Computed values

## SrZn$_2$N$_2$ in P6$_3$/mmc
DFT-HSE06 results
net moment per formula unit: 0.00 μB

## NaBiSe$_2$ in R$\bar{3}$m
r²SCAN+rVV10 results
net moment per formula unit: 0.00 μB

## VPt$_2$Se$_3$Te$_3$ in P31m
r²SCAN+D3(BJ) results
remark: another spin order may be lower
net moment per formula unit: 1.51 μB

## NbCr$_2$Se$_6$ in C2/m
OFR2 results
net moment per formula unit: 5.18 μB

## RbCaPu$_2$Cl$_8$ in P2/m
r²SCAN+rVV10 results
net moment per formula unit: 11.00 μB

## KCoO$_2$ in I$\bar{4}$
r²SCAN+U results
net moment per formula unit: 0.00 μB

## BaLaAlTiO$_6$ in R3
DFT-r2SCAN results
net moment per formula unit: 0.00 μB

## Rb$_3$SrIO$_6$ in R3
DFT-r2SCAN results
net moment per formula unit: 0.00 μB

## La$_4$Gd$_2$Pb$_2$C in I4/mmm
DFT-PBEsol results
net moment per formula unit: 0.00 μB

## alpha-SrAl$_2$O$_4$
DFT-r2SCAN results
net moment per formula unit: 0.00 μB

## GeSbTe3 in R-3
r²SCAN+rVV10 results
net moment per formula unit: 0.00 μB

## beta-BiI in C2/m
r²SCAN+rVV10 results
net moment per formula unit: 0.00 μB

## CaZrO$_3$ in R$\bar{3}$
DFT-HSE06 results
net moment per formula unit: 0.00 μB

## ZrNiPt7 in Fmm2
DFT-r2SCAN results
remark: another spin order may be lower
net moment per formula unit: 1.50 μB

## CaCo$_5$P$_3$ in Cmcm
DFT-r2SCAN results
net moment per formula unit: 0.00 μB

## Li$_2$Ti$_4$O$_9$ in P$\bar{3}$c1
DFT-HSE06 results
net moment per formula unit: 0.00 μB

## Ti$_3$Fe$_5$B$_2$ in P4/mbm
DFT-PBE results
net moment per formula unit: 0.99 μB

## FePt$_2$Ni in Pmmm
rVV10 results
net moment per formula unit: 4.28 μB

## LiTa$_3$O$_8$ in C2/c
DFT-r2SCAN results
net moment per formula unit: 0.00 μB

## BaY$_4$Ga$_2$Te$_4$ in P6$_3$/mmc
DFT-r2SCAN results
net moment per formula unit: 0.00 μB

## Co$_3$PdTe$_8$ in C2/m
r²SCAN+rVV10 results
net moment per formula unit: 0.00 μB

## Sc$_3$TaN$_4$ in Pm$\bar{3}$m
DFT-r2SCAN results
net moment per formula unit: 0.00 μB

## Li$_2$CaThSe$_4$ in Pm
rev-vdW-DF2 results
net moment per formula unit: 0.00 μB

## CaMnF$_6$ in R$\bar{3}$
DFT-HSE06 results
net moment per formula unit: 3.00 μB

## NiCr$_2$Se$_4$ in Fd$\bar{3}$m
DFT-PBE results
remark: doubtful
net moment per formula unit: 4.39 μB

## Nd4Ti7O20 in P2/c
DFT-r2SCAN results
remark: 4f moments left out
net moment per formula unit: 0.00 μB

## MgPb$_2$Bi$_2$ in P$\bar{3}$m1
DFT-r2SCAN results
net moment per formula unit: 0.00 μB

## InCo2Nd in Pmma
GAM results
net moment per formula unit: 6.30 μB

## KTe$_2$Cl in Cmcm
optB86b-vdW results
net moment per formula unit: 0.00 μB

## Cs$_4$MgBi$_2$ in R$\bar{3}$m
DFT-r2SCAN results
net moment per formula unit: 0.00 μB

## Mn$_2$Fe$_5$Al in P4/mmm
DFT-r2SCAN results
net moment per formula unit: 19.7 μB

## Mn$_2$VS$_4$ in Imma
r²SCAN+rVV10 results
net moment per formula unit: 6.00 μB